LiTlIn in P4mm was studied in r2SCAN, where its unit cell volume (6 atoms) equals 137.3 Å³ and its volume per atom equals 22.89 Å³.
Li2MgIrO4 in P2/m was studied in r2SCAN, where its volume of the conventional unit cell (8 atoms) equals 74.32 Å³ and its volume per atom equals 9.290 Å³.
Within SevenNet-0 (machine-learned potential), Sc4AlInN6 in C2/m is found to have a cell volume (24 atoms) of 269.3 Å³ and a volume per atom of 11.22 Å³.
SnGeO4 in P321 was studied in PBEsol, where its volume of the unit cell equals 244.4 Å³ and its number of formula units Z equals 2.
Within PBEsol, Na2AgAuPb2Se4 in P-1 is found to have a unit-cell volume (Z = 1) of 266.2 Å³ and a volume per atom of 26.62 Å³.
TiNbCAs in P63mc was studied in r2SCAN, where its unit cell volume equals 110.2 Å³ and its number of formula units Z equals 2.
Within MS-PBEl, Ba2CaMgN8 in C2 is found to have a conventional cell volume (24 atoms) of 400.2 Å³.
Within r2SCAN+rVV10, Cu2CdSnTe3S in Cm is found to have a conventional cell volume (16 atoms) of 437.4 Å³ and a volume per atom of 27.34 Å³.
W3Mo2 in R-3m was studied in r2SCAN, where its unit cell volume (hexagonal axes) equals 237.9 Å³ and its number of atoms in the cell equals 15.
Within PBEsol, Mn2Ti3GaS8 in R-3m (remark: not the ground state) is found to have a unit cell volume (hexagonal axes, Z = 3) of 762.8 Å³.
Within PBE+D3(BJ), BaAlBO3F2 in P-62c is found to have a volume of the unit cell (Z = 2) of 198.8 Å³.
RuRhAgAl in F-43m was studied in r2SCAN, where its volume of the conventional unit cell (Z = 4) equals 230.9 Å³.
GeH2TeO6 in P1 was studied in r2SCAN+rVV10, where its volume of the conventional unit cell (Z = 1) equals 101.9 Å³.
Au5Sn in C2 was studied in PBEsol, where its unit cell volume equals 214.6 Å³ and its number of formula units Z equals 2.
Within r2SCAN+rVV10, Tl4Ce3ScS8 in R-3m is found to have a volume of the unit cell (hexagonal axes) of 1286 Å³ and a number of atoms in the cell of 48.
Mo2PdCu in P4mm was studied in r2SCAN, where its unit-cell volume equals 1162 Å³, its number of formula units Z equals 20 and its volume per atom equals 14.52 Å³.
Within PBE, TiSiO4 in P2 is found to have a unit cell volume (Z = 3) of 300.6 Å³.
Within r2SCAN+rVV10, CdS2 in P-421m is found to have a volume of the unit cell of 129.1 Å³ and a number of atoms in the cell of 6.
face-centered cubic Sc was studied in PBEsol, where its unit-cell volume (4 atoms) equals 94.30 Å³.
MgIn2N2 in R-3m was studied in r2SCAN+rVV10, where its unit cell volume (hexagonal axes) equals 216.3 Å³, its number of formula units Z equals 3 and its volume per atom equals 14.42 Å³.
Within r2SCAN, SrPtN in I4/mmm is found to have a volume of the conventional unit cell (24 atoms) of 460.6 Å³.
Within r2SCAN, LaRhAl4Si2 in P4/mmm is found to have a cell volume V of 145.1 Å³ and a number of formula units Z of 1.
Within LDA, Ge2SSe in Pmn21 (remark: doubtful: it relaxed to a cell whose proportions differ from the given one's by over 8%) is found to have a unit-cell volume of 167.0 Å³ and a number of formula units Z of 2.
Within r2SCAN, InGaNAs in I212121 is found to have a volume of the unit cell (16 atoms) of 299.3 Å³.